Computed values

hexagonal MgNi$_2$Cu$_3$ (P6/mmm, #191) by r2SCAN => plasma frequency 4.88 eV, rms Fermi velocity 5.25 ×10⁵ m/s, resistivity times mean free path 11.5 ×10⁻¹⁶ Ω m², lowest plasma frequency 4.46 eV, highest plasma frequency 5.08 eV, resistivity times mean free path along best axis 10.7 ×10⁻¹⁶ Ω m²
cubic Ti$_6$GaSb (Pm$\bar{3}$, #200) by r2SCAN => plasma frequency 2.19 eV, rms Fermi velocity 1.79 ×10⁵ m/s, resistivity times mean free path 19.6 ×10⁻¹⁶ Ω m²
CaLaPdGa (F-43m) by r2SCAN => plasma frequency 4.22 eV, rms Fermi velocity 4.69 ×10⁵ m/s, resistivity times mean free path 14.2 ×10⁻¹⁶ Ω m²
orthorhombic Sr$_3$Sn$_2$Ge$_2$ (Immm, #71) by r2SCAN => plasma frequency 3.38 eV, rms Fermi velocity 5.76 ×10⁵ m/s, resistivity times mean free path 26.3 ×10⁻¹⁶ Ω m², lowest plasma frequency 1.92 eV, highest plasma frequency 4.88 eV, resistivity times mean free path along best axis 14.0 ×10⁻¹⁶ Ω m²